Computed values

At the DFT (r2SCAN) level, orthorhombic AlGaN$_{2}$ in Pmc2$_{1}$ shows a unit cell volume (8 atoms) of 87.09 Å³ and a volume per atom of 10.89 Å³.
According to DFT (PBEsol), monoclinic La$_{6}$BiSbO$_{6}$ in Cm has a unit cell volume of 606.2 Å³ and a number of formula units Z of 2.
At the r2SCAN+rVV10 level, Li2AgPuCl8 in P-1 shows a unit cell volume (12 atoms) of 283.2 Å³.
At the r2SCAN+rVV10 level, tetragonal Mn$_{5}$CoZn$_{4}$ in P4/mmm shows a unit cell volume of 136.3 Å³ and a number of formula units Z of 1.
According to DFT (PBE), orthorhombic InCuS in Cmme has a unit cell volume of 343.8 Å³ and a number of formula units Z of 4.
According to r2SCAN+rVV10, tetragonal RbMn$_{2}$AsTe in I4mm has a unit cell volume (Z = 2) of 270.6 Å³ and a volume per atom of 27.06 Å³.
According to DFT (r2SCAN), orthorhombic OsReO$_{4}$ in P2$_{1}$2$_{1}$2 has a unit cell volume of 124.1 Å³ and a number of formula units Z of 2.
At the DFT (PBEsol) level, monoclinic Ga$_{2}$AlAsTe$_{3}$ in Cm shows a unit cell volume of 392.7 Å³ and a number of formula units Z of 2.
At the revPBE level, Ni3AuCu2Sn2 in Pm shows a unit cell volume of 120.1 Å³ and a number of formula units Z of 1.
At the DFT (r2SCAN) level, M'-YTaO4 in P2/c shows a unit cell volume (Z = 2) of 147.5 Å³ and a volume per atom of 12.29 Å³.
According to BLYP, K2Ba2SbBi in P4mm has a unit cell volume of 327.3 Å³ and a number of atoms in the cell of 6.
According to DFT (r2SCAN), orthorhombic HfSi$_{6}$ in Cmcm has a unit cell volume (Z = 4) of 513.8 Å³ and a volume per atom of 18.35 Å³.
At the GAM level, cubic Sr$_{3}$SnS in Pm$\bar{3}$m shows a unit cell volume (5 atoms) of 189.3 Å³.
At the PET-OMAD-S (machine-learned potential) level, monoclinic Pb$_{4}$S$_{2}$SeTe in Pm shows a unit cell volume of 232.6 Å³ and a number of formula units Z of 1.
According to HSE06+D3(BJ), monoclinic C$_{6}$HF$_{5}$O in Cc has a unit cell volume (156 atoms) of 1848 Å³ and a volume per atom of 11.84 Å³.
At the SCAN level, cubic Cu$_{2}$Ge in Fm$\bar{3}$m shows a unit cell volume of 175.1 Å³ and a number of atoms in the cell of 12.
According to r2SCAN+D3(BJ), orthorhombic InAlSe$_{3}$ in Cmc2$_{1}$ has a unit cell volume (20 atoms) of 512.0 Å³.
According to revPBE, SmPd2Al3 in P6/mmm has a unit cell volume of 110.6 Å³, a number of atoms in the cell of 6 and a volume per atom of 18.43 Å³.
At the DFT (r2SCAN) level, tetragonal Mn$_{4}$Ni$_{15}$Ga in P4/mmm shows a unit cell volume (Z = 1) of 223.0 Å³ and a volume per atom of 11.15 Å³.
At the MACE-MPA-0 (machine-learned potential) level, La2Cr4SiGe3C2 in I4mm shows a unit cell volume of 366.6 Å³ and a number of atoms in the cell of 24.
At the DFT (r2SCAN) level, orthorhombic ScRh$_{2}$Sn$_{2}$ in Pmmn shows a unit cell volume (Z = 2) of 191.2 Å³.
At the DFT (PBEsol) level, hexagonal BaNi$_{2}$Zn$_{3}$In$_{6}$ in P6/mmm shows a unit cell volume of 244.1 Å³, a number of atoms in the cell of 12 and a volume per atom of 20.34 Å³.
According to PET-MAD-S 1.6 (machine-learned potential), SiO2 in P6222 has a unit cell volume of 123.0 Å³ and a number of atoms in the cell of 9.
According to hybrid DFT (HSE06), orthorhombic VWB$_{4}$ in Immm has a unit cell volume of 98.18 Å³, a number of formula units Z of 2 and a volume per atom of 8.181 Å³.